DFT results

HISS run on MoRb₃O₃F₃ (R3) finished: cell volume (hexagonal axes) = 572.5 Å³, number of atoms in the cell = 30, volume per atom = 19.08 Å³
PBE0 run on BaNdO₄B (P6̄2m) finished: unit cell volume = 320.0 Å³, number of atoms in the cell = 21, volume per atom = 15.24 Å³
r2SCAN meta-GGA run on Pt₈PdRh₄ (C2/m) finished: unit cell volume (Z = 2) = 386.6 Å³
GFN1-xTB (tight binding) run on Zr4SnSe10 (C2/m) (remark: doubtful: it relaxed to a cell whose proportions differ from the given one's by over 8%) finished: cell volume V (Z = 2) = 700.6 Å³
MACE-MPA-0 (machine-learned potential) run on Ru₂PbSrO₆ (I4̄2m) finished: unit-cell volume (Z = 2) = 254.1 Å³
r2SCAN meta-GGA run on LaO₂H₂F (P2₁/m) finished: unit cell volume = 137.6 Å³, number of atoms in the cell = 12
SevenNet-l3i5+D3(BJ) (machine-learned potential) run on BiTaNa₂O₆ (R3) finished: cell volume (hexagonal axes) = 377.2 Å³, number of atoms in the cell = 30
r2SCAN meta-GGA run on Ni9ZnSb2 (P4/mmm) finished: cell volume V (Z = 1) = 144.5 Å³, volume per atom = 12.04 Å³
r2SCAN meta-GGA run on MoZrN (P4/nmm) finished: conventional cell volume (Z = 2) = 80.88 Å³, volume per atom = 13.48 Å³
HSE06+D3 run on AlI₃ (R3̄) finished: unit cell volume (hexagonal axes) = 793.4 Å³, number of formula units Z = 6
r2SCAN meta-GGA run on NiCeGe₂ (Cmcm) finished: cell volume V (Z = 4) = 298.7 Å³
MACE-MPA-0 (machine-learned potential) run on Ga₂CuAsSe₂ (Cmc2₁) finished: unit cell volume (Z = 4) = 555.2 Å³